DFT results

With N12, we obtain for HfSn₂O₆ (space group P3̄1m, No. 162) (+2.4% uniaxial strain along [0001], other dimensions held) a lowest zone-center optical phonon frequency (negative if imaginary) of 108.1 cm^-1, an ε_∞ (isotropic average) of 4.407, a long-wavelength index of refraction (isotropic average) of 2.099 and an extraordinary minus ordinary refractive index of -0.047.
With DFT-HSE06, we obtain for Ti₂InO (space group P6₃/mmc, No. 194) a lowest zone-center optical phonon frequency (negative if imaginary) of 46.48 cm^-1.
Calculations on ZrS₂ (space group R3̄m, No. 166) with DFT (LDA) yield a lowest zone-center optical phonon frequency (negative if imaginary) of 20.76 cm^-1.
Calculations on LuAlO3 (space group P21/m) with DFT-PBEsol yield a lowest zone-center optical phonon frequency (negative if imaginary) of 125.1 cm^-1, an ε_∞ (isotropic average) of 3.426 and a long-wavelength index of refraction (isotropic average) of 1.851. In the lab, LuAlO3 (Pnma) shows a refractive index of 1.94 (298 K, Ce-activated).
Calculations on Pt₄Ag₃ (space group I4/mmm, No. 139) with DFT-PBEsol yield a lowest zone-center optical phonon frequency (negative if imaginary) of 38.60 cm^-1.
Calculations on SrAl₂S₄ (space group Cccm, No. 66) with DFT-PBEsol yield a lowest zone-center optical phonon frequency (negative if imaginary) of 58.67 cm^-1, a directionally averaged lattice thermal conductivity κ_L at 300 K of 3.873 W/m·K and an orientation-averaged phonon thermal conductivity at 300 K for isotopically pure material of 3.897 W/m·K.
With PET-MAD-S 1.6 (machine-learned potential), we obtain for Ti₃Mo (space group Cmcm, No. 63) (remark: doubtful: it relaxed to a cell whose proportions differ from the given one's by over 8%) a lowest zone-center optical phonon frequency (negative if imaginary) of 109.1 cm^-1.
With DFT-PBEsol, we obtain for Fe3TlCd2 (space group P4/mmm) a lowest zone-center optical phonon frequency (negative if imaginary) of 54.29 cm^-1.
Calculations on stannite Cu₂HgSiTe₄ (space group I4̄2m, No. 121) (+1.6% uniaxial strain along [100]) with PET-OMat-S (machine-learned potential) yield a lowest zone-center optical phonon frequency (negative if imaginary) of 30.24 cm^-1.
With EAM (force field), we obtain for Co₂Ag₃Ni₃ (space group Amm2, No. 38) a lowest zone-center optical phonon frequency (negative if imaginary) of 78.77 cm^-1.
With DFT-r2SCAN, we obtain for epsilon-Cu3Sn (space group Pmmn) (+0.8% biaxial strain in the (001) plane) a lowest zone-center optical phonon frequency (negative if imaginary) of 95.23 cm^-1.
Calculations on ScAl₂N₃ (space group I4̄m2, No. 119) with DFT-r2SCAN yield a lowest zone-center optical phonon frequency (negative if imaginary) of 218.6 cm^-1, a directionally averaged lattice thermal conductivity κ_L at 300 K of 97.81 W/m·K, a κ_L (⊥ c, 300 K) of 121.4 W/m·K and an orientation-averaged phonon thermal conductivity at 300 K for isotopically pure material of 97.89 W/m·K.
Calculations on Mg3Ga (space group Pm-3m) with DFT-PBEsol yield a lowest zone-center optical phonon frequency (negative if imaginary) of 132.8 cm^-1, an e-ph coupling constant of 0.476 and an electron mean free path at 300 K of 12.00 nm.
Calculations on ordered Ge₀.₅Si₀.₅C (space group P6̄m2, No. 187) with r2SCAN+D3(BJ) yield a lowest zone-center optical phonon frequency (negative if imaginary) of 38.91 cm^-1, a directionally averaged lattice thermal conductivity κ_L at 300 K of 58.52 W/m·K, a κ_L (⊥ c, 300 K) of 86.53 W/m·K, a lattice thermal conductivity parallel to c (300 K) of 2.521 W/m·K and an orientation-averaged phonon thermal conductivity at 300 K for isotopically pure material of 61.64 W/m·K.
Calculations on TiAgB (space group Cmcm, No. 63) with PET-OMAD-S (machine-learned potential) yield a lowest zone-center optical phonon frequency (negative if imaginary) of 145.4 cm^-1.
With DFT-r2SCAN, we obtain for ordered Ba₃Mg₀.₅Zn₀.₅Se₄ (space group R32, No. 155) a lowest zone-center optical phonon frequency (negative if imaginary) of 48.47 cm^-1.
Calculations on In2Ga3As4Sb (space group I-4m2) with DFT-PBEsol yield a lowest zone-center optical phonon frequency (negative if imaginary) of 31.46 cm^-1, a directionally averaged lattice thermal conductivity κ_L at 300 K of 7.783 W/m·K, a κ_L (⊥ c, 300 K) of 9.419 W/m·K and an orientation-averaged phonon thermal conductivity at 300 K for isotopically pure material of 7.840 W/m·K.
Calculations on LiO (space group P4₂/mnm, No. 136) (+1.6% uniaxial strain along [100], other dimensions held) with AM05 yield a lowest zone-center optical phonon frequency (negative if imaginary) of 108.3 cm^-1.
With PET-OMAD-S (machine-learned potential), we obtain for ordered TaSi₀.₅Ge₁.₅ (space group Cm, No. 8) a lowest zone-center optical phonon frequency (negative if imaginary) of 122.2 cm^-1.
With DFT-PBEsol, we obtain for PbSi₃Ge₄ (space group P3m1, No. 156) a lowest zone-center optical phonon frequency (negative if imaginary) of 32.59 cm^-1.
Calculations on BaNiO₃ (space group P6₃mc, No. 186) (+2.4% uniaxial strain along [1-100]) with DFT-r2SCAN (remark: doubtful) yield a lowest zone-center optical phonon frequency (negative if imaginary) of 28.00 cm^-1, an ε_∞ (isotropic average) of 5.498 and a long-wavelength index of refraction (isotropic average) of 2.345.
Calculations on Cu₂HgSnSe₂Te₂ (space group Fmm2, No. 42) with PET-OMAD-S (machine-learned potential) yield a lowest zone-center optical phonon frequency (negative if imaginary) of 31.44 cm^-1.
With PET-OMAD-S (machine-learned potential), we obtain for LaLu₅WO₁₂ (space group P1, No. 1) a lowest zone-center optical phonon frequency (negative if imaginary) of 61.44 cm^-1.
Calculations on Mg₃Cd₂HgTe₆ (space group P3m1, No. 156) with DFT-r2SCAN yield a lowest zone-center optical phonon frequency (negative if imaginary) of 17.84 cm^-1, a directionally averaged lattice thermal conductivity κ_L at 300 K of 2.668 W/m·K and an orientation-averaged phonon thermal conductivity at 300 K for isotopically pure material of 2.736 W/m·K.